Task: estimate the r2SCAN+rVV10 result for NaMo2O4 in #12.
Answer: elastic shear modulus 70 GPa and E 176 GPa